{"compound": "La3Au2Zn2Ge4", "space_group": "#71", "method": "r2SCAN", "energy above hull (E_hull) [meV atom⁻¹]": 0.0, "E_coh [eV atom⁻¹]": 4.16, "total DOS at the Fermi energy [per eV per atom]": 0.41, "Sommerfeld parameter γ from the bare DOS at E_F [mJ/(mol K²)]": 10.6, "mass density [g cm⁻³]": 8.43, "formation energy per atom including spin-orbit coupling [eV atom⁻¹]": -0.801}